Simulation summary

Calculations on UO(AsO4) (space group C2/c) with r2SCAN+U yield an effective mass m_n* for electrons 15° away from the a axis of 2.4 mₑ, an electron mass parallel to the b-axis of 3.0 mₑ and an effective electron mass at 15° to the ab-plane normal of 6.3 mₑ. Calculations on Zn3DyP3 (space group P63/mmc) with r2SCAN yield an electron effective mass in the ab plane of 0.37 mₑ and an electron effective mass along the c axis of 1.8 mₑ. Calculations on Y2H4Se (space group R-3m) with r2SCAN yield an electron effective mass in the ab plane of 0.68 mₑ and an electron effective mass along the c axis of 0.45 mₑ. Calculations on CaTlRbF4 (space group I4mm) with r2SCAN yield an electron effective mass in the ab plane of 0.50 mₑ. With r2SCAN+rVV10, we obtain for ordered GeTe0.5Se0.5 (space group R3m) an electron effective mass in the ab plane of 0.24 mₑ and an electron effective mass along the c axis of 0.22 mₑ. Calculations on C48H20Cl4 (space group P-1) with r2SCAN+rVV10 yield an effective electron mass at 12° to the [110] direction of 9.7 mₑ, an electron effective mass m* along a direction tilted 26° from the reciprocal axis a* of 12 mₑ and an effective electron mass at 4° to the ab-plane normal of 22 mₑ. Calculations on WTlSbO6 (space group Ima2) with r2SCAN yield an electron mass parallel to the b-axis of 1.7 mₑ, an electron effective mass along the c axis of 2.5 mₑ and an electron effective mass along a of 3.1 mₑ. With r2SCAN+rVV10, we obtain for Er2TbTl3Te6 (space group C2/m) an electron effective mass along a of 0.38 mₑ, an electron mass parallel to the b-axis of 0.38 mₑ and a conduction-band effective mass normal to the (001) plane of 4.1 mₑ. Calculations on C13H15N3S (space group Cc) with r2SCAN+rVV10 yield an electron mass parallel to the b-axis of 2.2 mₑ, an electron effective mass along the c axis of 14 mₑ and an effective electron mass along a* of 40 mₑ. Calculations on MnSrF4 (space group Cmc21) with r2SCAN+U yield an electron effective mass along the c axis of 0.60 mₑ, an electron mass parallel to the b-axis of 0.60 mₑ and an electron effective mass along a of 0.62 mₑ. Calculations on Rb3GeSe3 (space group C2/m) with r2SCAN+rVV10 yield an electron effective mass m_e* at 8° from c of 0.51 mₑ, an electron mass parallel to the b-axis of 0.68 mₑ and an electron effective mass m* along a direction tilted 8° from the reciprocal axis a* of 0.96 mₑ. With r2SCAN+rVV10, we obtain for C8H24FeN2Se10Sn4 (space group I-4) an electron effective mass in the ab plane of 0.93 mₑ and an electron effective mass along the c axis of 0.45 mₑ.